Calculated properties

Within r2SCAN meta-GGA, cobalt chromium selenide (CoCr$_2$Se$_4$) in C2/m, #12 (remark: without LO-TO splitting) is found to have a highest Γ-point phonon frequency of 288 cm-1.
CaLaPdSi3 in Fmmm was studied in r2SCAN meta-GGA, where its EFG tensor eigenvalue V$_{zz}$ for Ca equals -0.84 ×10²¹ V/m², its EFG asymmetry parameter η at the Ca site equals 0.15, its Ca quadrupolar coupling magnitude equals 0.824 MHz, its max. NQR freq. (Ca) equals 0.176 MHz, its EFG tensor eigenvalue V$_{zz}$ for La equals 2.84 ×10²¹ V/m² and its EFG asymmetry parameter η at the La site equals 0.74.
Eu2STe in P4/mmm (+2% uniaxial strain along [100]) was studied in r2SCAN meta-GGA, where its Fermi velocity averaged over the Fermi surface equals 0.422 10⁵ m/s, its spin polarization near the Fermi level equals 99.24 %, its largest local magnetic moment (spin contribution) equals 6.554 μ_B, its strain-induced change in total energy equals 2.289 meV per atom and its axial stress under uniaxial loading (tensile positive) equals 1.254 GPa.
RhPO4 in Cmcm was studied in r2SCAN meta-GGA, where its B$_0$ equals 142 GPa.
copper nickel silicide (Cu$_2$NiSi) in P4/mmm, #123 was studied in r2SCAN meta-GGA, where its intensity reflection coefficient at 450 nm equals 51 %, its intensity reflection coefficient at 550 nm equals 52 %, its intensity reflection coefficient at 633 nm equals 58 % and its intensity reflection coefficient at 650 nm equals 57 %.
SnGeSi in P-3m1, #164 (applied [11-20]–[1-100] shear of +5.4%) was studied in GFN1-xTB (tight binding), where its lowest optical-branch frequency at the BZ center (negative for an imaginary mode) equals 33.00 cm-1.
the Sr-Ir-Fe-Co compound Sr$_8$Ir$_4$Fe$_3$Co in R3m, #160 was studied in DFT (PBEsol), where its cell volume per atom equals 30 Å3/atom.
The H$_{\mathrm{i}}$ defect in gallium aluminum oxide (GaAl$_3$O$_6$) in R-3, #148 (growth conditions most conducive to defect formation) was studied in r2SCAN with HSE06 band edges, where its E$_{form}$ (E$_F$ at midgap) equals 1.69 eV.
Within r2SCAN+rVV10, C$_{11}$H$_{16}$Cl$_2$HgN$_4$ in P-1, #2 is found to have an electron effective mass at 17° from the a axis of 2.8 m_0, an electron effective mass along a direction 17° from the reciprocal axis c* of 3.6 m_0 and an electron effective mass at 14° from the b axis of 10 m_0.
Within r2SCAN meta-GGA, the Ti-Nb-Zn compound Ti$_6$NbZn in P4/mmm, #123 is found to have a density of states at the Fermi energy of 1.10 per eV per atom.
Within r2SCAN+U shifted to the HSE06 gap, lithium nickel zirconium oxide (Li$_2$NiZrO$_4$) in I-4m2, #119 is found to have a n$_∞$ of 2.01, an electronic contribution to the dielectric constant of 4.03, a real part of the complex refractive index at 589 nm of 2.05, an optical anisotropy Δn in the long-wavelength limit of 0.025, a 589 nm birefringence of 0.021 and an Abbe number (ν$_d$) of 33.
CaI$_2$·8H$_2$O in P-1, #2 was studied in r2SCAN+rVV10, where its E$_{form}$ equals -1.2 eV atom⁻¹. As measured, CaI2(H2O)8 (phase not stated) has a formation enthalpy of -700.2 kcal/mol (298 K).
HfCu2P2 in P-3m1 was studied in r2SCAN meta-GGA, where its magnetic moment per atom equals 0.0 μ_B/atom.
Within r2SCAN meta-GGA, the Sr-La-Rh compound Sr$_3$LaRh$_8$ in R3m, #160 (remark: metallic, and in good metals electrons carry most of the heat) is found to have a Pugh's ratio B/G of 2.99, a longitudinal wave velocity of 4.48 km s⁻¹, a transverse sound velocity of 2.16 km s⁻¹, a v$_m$ of 2.43 km s⁻¹, a Debye temp. of 271 K and a theoretical minimum κ$_L$ of 0.69 W m-1 K-1.
yttrium zirconium oxide (Y$_2$Zr$_2$O$_7$) in C2/m, #12 was studied in r2SCAN meta-GGA, where its Froehlich coupling parameter of the electron polaron equals 1.92, its e⁻ polaron binding energy equals 143 meV, its electron-polaron mass m$_{pol}$ equals 0.74 m_0 and its average longitudinal optical (LO) phonon energy equals 72 meV.
MnB$_4$O$_7$ in Cmcm, #63 was studied in r2SCAN+U shifted to the HSE06 gap, where its RI at 589 nm (along a) equals 1.72, its index of refraction along b at a wavelength of 589 nm equals 1.73 and its refractive index n in the crystallographic c direction at λ = 589 nm equals 1.75.